ScSF (P4/nmm), on the lattice of YSF by DFT-r2SCAN → frequency of the lowest Γ-point optical mode (negative values denote imaginary frequencies) -34.87 1/cm, average high-frequency dielectric constant 7.300, static refractive index n(0) averaged over directions 2.702
ZrTe2S6 (C2/m), -3% biaxial strain in the (001) plane, other dimensions held by r2SCAN+D3(BJ) → frequency of the lowest Γ-point optical mode (negative values denote imaginary frequencies) 15.11 1/cm
titanium aluminum silicide TiAlSi (Cmcm) by PET-OMAD-S (machine-learned potential) → frequency of the lowest Γ-point optical mode (negative values denote imaginary frequencies) 169.8 1/cm
Ge₆SiC (R3m), +1% uniaxial strain along [0001], other dimensions held by DFT-r2SCAN → frequency of the lowest Γ-point optical mode (negative values denote imaginary frequencies) 60.27 1/cm
titanium hafnium tantalum germanide TiHfTaGe₆ (P2), at 4.5 GPa by DFT-PBEsol → frequency of the lowest Γ-point optical mode (negative values denote imaginary frequencies) 84.49 1/cm
NaLi2Sb (R3m) by PET-OMat-S (machine-learned potential) → frequency of the lowest Γ-point optical mode (negative values denote imaginary frequencies) 89.27 1/cm, κl,avg (300 K) 1.583 W m⁻¹ K⁻¹, κ_lat ⊥ c at 300 K 1.971 W m⁻¹ K⁻¹, lattice contribution to the c-axis thermal conductivity at 300 K 0.807 W m⁻¹ K⁻¹, orientation-averaged phonon thermal conductivity at 300 K for isotopically pure material 1.591 W m⁻¹ K⁻¹
magnesium copper tin telluride MgCu₂SnTe₄ (I4̄2m) by DFT-PBEsol → frequency of the lowest Γ-point optical mode (negative values denote imaginary frequencies) 42.70 1/cm
intermetallic HfAu (P4/nmm), on the lattice of TaAu by DFT-PBEsol → frequency of the lowest Γ-point optical mode (negative values denote imaginary frequencies) 72.87 1/cm
intermetallic Hf₄InGa (C2/m) by PET-OMat-S (machine-learned potential) → frequency of the lowest Γ-point optical mode (negative values denote imaginary frequencies) 29.84 1/cm
Nb5In (P4/mmm), +2.4% biaxial strain in the (001) plane by PET-OMat-S (machine-learned potential) → frequency of the lowest Γ-point optical mode (negative values denote imaginary frequencies) 67.71 1/cm
Ga₄AlP₃As₂ (R3m), -3% biaxial strain in the (10-10) plane by DFT-r2SCAN → frequency of the lowest Γ-point optical mode (negative values denote imaginary frequencies) 47.52 1/cm, average high-frequency dielectric constant 9.425, static refractive index n(0) averaged over directions 3.070
InGa3PSb3 (Pmm2) by PET-OMat-S (machine-learned potential) → frequency of the lowest Γ-point optical mode (negative values denote imaginary frequencies) 36.99 1/cm
hafnium molybdenum oxide HfMo₂O₈ (P3̄m1), -3.6% biaxial strain in the (0001) plane, other dimensions held by r2SCAN+D3(BJ) → frequency of the lowest Γ-point optical mode (negative values denote imaginary frequencies) -76.06 1/cm
intermetallic CaMg₂Au₂ (I4/mmm) by MACE-MPA-0 (machine-learned potential) → frequency of the lowest Γ-point optical mode (negative values denote imaginary frequencies) 59.72 1/cm
aluminum indium arsenide Al₃In₂As₅ (Imm2) by DFT-PBEsol → frequency of the lowest Γ-point optical mode (negative values denote imaginary frequencies) 48.45 1/cm
intermetallic HfZnBi (I4/mmm), on the lattice of TiZnBi by DFT-PBEsol → frequency of the lowest Γ-point optical mode (negative values denote imaginary frequencies) 68.25 1/cm